Calculated properties

Formula & Symmetry & Functional & Occupation n_2p per O atom & Occupied O 2p band center relative to the valence band maximum [eV] & Occupation n_2p per F atom & Occupied F 2p band center relative to the valence band maximum [eV] \\
\hline
Ba$_{2}$GaO$_{3}$F & P4/nmm, #129 & r2SCAN & 5.2 & -1.77 & 5.8 & -4.01 \\